| crystal | space group | theory | shear modulus [GPa] | Young's modulus [GPa] | Poisson ratio | density [g/cm³] | hydrostatic bulk modulus [GPa] | universal anisotropy index | measured |
|---|---|---|---|---|---|---|---|---|---|
| SrAu2Ge2 | P4/nmm | DFT-r2SCAN | 22.6 | 62.0 | 0.37 | 9.68 | 79.9 | 0.23 | SrAu2Ge2 (ThCr2Si2 type, I4/mmm): density 9.89 g/cm³ (X-ray density, X-ray diffraction) |